ScCo4Ga3 [P4/mmm] was studied in r2SCAN+SOC, where its orbital moments (spins along c, Co) equals 0.029 μB. MoMn3Ga2C2 [P3m1] was studied in r2SCAN+SOC, where its orbital moments (spins along c, Mo) equals -0.001 μB and its orbital moments (spins along a, Mo) equals -0.003 μB. FeNbTe2 [P21/c] was studied in r2SCAN+SOC, where its orbital moments (spins along b, Fe) equals 0.078 μB. Within r2SCAN+SOC, ZrTi4Co [C2/m] is found to have an orbital moments (spins along b, Co) of 0.046 μB. Within r2SCAN+SOC, fcc elemental iron is found to have an orbital moments (spins along a, Fe) of 0.044 μB. ScIn2VO6 [R3] was studied in r2SCAN+SOC, where its orbital moments (spins along [−0.08 −0.03 1], V) equals -0.027 μB. TiMnRhPt [F-43m] was studied in r2SCAN+SOC, where its orbital moments (spins along a, Ti) equals 0.008 μB, its orbital moments (spins along a, Mn) equals 0.014 μB, its orbital moments (spins along a, Rh) equals 0.027 μB and its orbital moments (spins along a, Pt) equals 0.037 μB. Within r2SCAN+SOC, Ba2ZnRhO6 [Fm-3m] is found to have an orbital moments (spins along c, O) of 0.005 μB and an orbital moments (spins along a, O) of 0.005 μB. Within r2SCAN+SOC, FeCoPt2 [I4/mmm] is found to have an orbital moments (spins along c, Co) of 0.079 μB. CoPd9Pt2 [P4/mmm] was studied in r2SCAN+SOC, where its orbital moments (spins along c, Co) equals 0.082 μB and its orbital moments (spins along a, Co) equals 0.080 μB. Sc2Fe3Si [P63/mmc] was studied in r2SCAN+SOC, where its orbital moments (spins along c, Sc) equals -0.002 μB and its orbital moments (spins along a, Sc) equals -0.001 μB. Within r2SCAN+SOC, CrCoRu2 [P4/mmm] is found to have an orbital moments (spins along c, Co) of 0.062 μB, an orbital moments (spins along a, Cr) of -0.004 μB and an orbital moments (spins along a, Co) of 0.068 μB.